Simulation summary

r2SCAN+rVV10 gives Cu3Au(111) on C(001) (diamond structure) (remark: this method failed its lab check) a work of interfacial separation per unit area of 2.38 J m-2, a work of adhesion (limited to the metal's work of cohesion) of 2.38 J m-2 and a contact angle of 63 deg.

HSE06 predicts that a carbon–phosphorus defect pair (C<sub>Si</sub>–P<sub>Si</sub>) in zinc-blende SiGe (an ordered alloy) (remark: C_Si–P_Si(+1) can rearrange into a lower defect; C_Si(0) can rearrange into a lower defect; P_Si(+1) can rearrange into a lower defect) has a complex binding energy (positive if bound) for Fermi level at the valence band maximum of 0.00 eV, a complex binding energy (positive if bound) for Fermi level in the middle of the gap of 0.00 eV, a complex binding energy (positive if bound) for Fermi level at the conduction band minimum of 0.00 eV and a complex binding energy (positive if bound) for neutral pair from neutral constituents of 0.00 eV.

PET-OMAD-S (machine-learned potential) gives CdC<sub>2</sub>N<sub>2</sub>S<sub>2</sub> in C2/c a formation energy from the elements of 0.15 eV atom⁻¹. Experiment gives CdC2N2S2 (phase not stated) a formation enthalpy of 12.43 kcal/mol (298 K).

r²SCAN gives nickel-silicon-boron-phosphorus glass (66 at.% Ni, 8 at.% Si, 15 at.% B and 11 at.% P) (remark: a learned potential made the glass) a harmonic phonon specific heat at 500 K of 0.510 J/(g K) and a harmonic phonon specific heat at 600 K of 0.519 J/(g K).